Computed values

[r2SCAN+rVV10] Na2Hf8C7O2 in R-3m: unit cell volume (hexagonal axes) = 758.7 Å³, number of atoms in the cell = 57